formula & space group & functional & result \\
\hline
chromium tin selenide CrSnSe2 & P21/m & r2SCAN+rVV10 & chromium 3d occupation number per atom 4.8; chromium 3d band centre (filled states only, Fermi level at zero) -2.26 eV; tin 5s occupation number per atom 1.8; tin 5s band centre (filled states only, Fermi level at zero) -6.41 eV; tin 5p occupation number per atom 2.1; selenium 4p occupation number per atom 4.5 \\
Mg12Ag6Al intermetallic & R-3 & r2SCAN & silver 4d occupation number per atom 9.9; silver 4d band centre (filled states only, Fermi level at zero) -5.33 eV; aluminum 3p occupation number per atom 3.6; aluminum 3p band centre (filled states only, Fermi level at zero) -2.63 eV \\
scandium iron platinum carbide Sc2FePtC & P4/mmm & r2SCAN & carbon 2p occupation number per atom 3.6; carbon 2p band centre (filled states only, Fermi level at zero) -3.39 eV \\
C13H16Cl2N4O4S & P-1 & r2SCAN+rVV10 & nitrogen 2p occupation number per atom 3.6; mean energy of the filled nitrogen 2p states measured from the valence band edge -4.42 eV; sulfur 3p occupation number per atom 1.4; mean energy of the filled sulfur 3p states measured from the valence band edge -7.41 eV; chlorine 3p occupation number per atom 5.1; mean energy of the filled chlorine 3p states measured from the valence band edge -3.10 eV \\
YNi2Ge & R-3m & r2SCAN & germanium 4p occupation number per atom 3.3; germanium 4p band centre (filled states only, Fermi level at zero) -3.82 eV \\
La2FeRuAs2O2 & P-4m2 & r2SCAN & oxygen 2p occupation number per atom 4.7; oxygen 2p band centre (filled states only, Fermi level at zero) -4.27 eV \\
strontium nickel platinum antimonide Sr2NiPt3Sb4 & P-4m2 & r2SCAN & nickel 3d occupation number per atom 9.0; nickel 3d band centre (filled states only, Fermi level at zero) -1.41 eV; platinum 5d occupation number per atom 9.2; platinum 5d band centre (filled states only, Fermi level at zero) -3.67 eV; antimony 5s occupation number per atom 1.7; antimony 5s band centre (filled states only, Fermi level at zero) -9.91 eV \\
rubidium palladium platinum oxide Rb2Pd3PtO6 & R-3m & r2SCAN & oxygen 2p occupation number per atom 4.9; mean energy of the filled oxygen 2p states measured from the valence band edge -4.63 eV \\
titanium rhodium iridium boride Ti7Rh4Ir2B8 & Pm & r2SCAN & boron 2p occupation number per atom 2.6; boron 2p band centre (filled states only, Fermi level at zero) -4.61 eV \\
LaYCo6 intermetallic & R3m & r2SCAN & lanthanum 5d occupation number per atom 2.7; lanthanum 5d band centre (filled states only, Fermi level at zero) -2.47 eV; lanthanum 4f occupation number per atom 0.3; lanthanum 4f band centre (filled states only, Fermi level at zero) -1.63 eV; yttrium 4d occupation number per atom 2.3; yttrium 4d band centre (filled states only, Fermi level at zero) -2.64 eV \\
Li3PaNp2Te6 & C2/m & r2SCAN+rVV10 & protactinium 6d occupation number per atom 2.5; protactinium 5f occupation number per atom 1.9; protactinium 5f band centre (filled states only, Fermi level at zero) -0.94 eV; neptunium 6d occupation number per atom 2.1; neptunium 5f occupation number per atom 4.2; neptunium 5f band centre (filled states only, Fermi level at zero) -1.55 eV \\
RbInO & C2/m & r2SCAN+rVV10 & oxygen 2p occupation number per atom 5.0; mean energy of the filled oxygen 2p states measured from the valence band edge -3.48 eV \\